Pb3Zn2S2Te3 (Cm, #8), (010) facet, 8.2 Å thick layer by r²SCAN+rVV10 (remark: doubtful: it includes the strain energy of another functional's geometry) => surface energy 0.39 J/m²
NiAs-type AlP (P63/mmc, #194) by DFT-r2SCAN => superconducting temperature at other mu star (0.10) 0.00 K, superconducting temperature at other mu star (0.16) 0.00 K
NiMn4O8 (C2/m, #12) by r²SCAN+U (remark: without LO-TO splitting) => top optical phonon 646 cm⁻¹
IrAs3O9 (P-1, #2) by r²SCAN + SOC => valence spin splitting 0.00 meV, valence spin splitting coefficient α 0.00 eV Å, conduction spin splitting 0.00 meV, conduction spin splitting coefficient α 0.00 eV Å